Formula, Space group, Functional, Remark, Net magnetic moment [μB/formula unit]
LiVO2, Fd-3m, r2SCAN+rVV10, -, 0.00
Ca2CoTeO6, P21/c, r2SCAN+rVV10, -, 0.00
Cl6 Na1 U2, "P-3, #147", r2SCAN+rVV10, the magnetic order is undecided, 7.00
Ge1 O20 Sb12, "I23, #197", hybrid DFT (HSE06), -, 0.00
Y3AsS2, P-3m1, DFT (PBEsol), -, 0.00
Al2 Ni6 O9, "P-31m, #162", hybrid DFT (HSE06), -, 0.00
Se8 Ti2 V1 Zr1, "P-3m1, #164", rVV10, another spin order may be lower, 1.07
KCrSnS4, Pm, DFT (r2SCAN), -, 0.00
Au2 V1, "Cmcm, #63", optB86b-vdW, in its own antiferromagnetic order, 0.00
Li8 Nb1 O6, "P-1, #2", DFT (r2SCAN), -, 0.00
delta-TaN, "Fm-3m, #225", DFT (PBE), -, 0.00
Np2Rh2In, P4/mbm, PBEsol+SOC, other calculations of this phase find no net moment, 5.53
C1 Ge1, "Immm, #71", r2SCAN+rVV10, -, 0.00
Au4 Ba1 Ga4, "P4/nbm, #125", DFT (r2SCAN), -, 0.00
Ba2NiF6, I4/mmm, r2SCAN+U, -, 0.00
Fe1 Ni1, "C2/m, #12", DFT (PBE), -, 3.27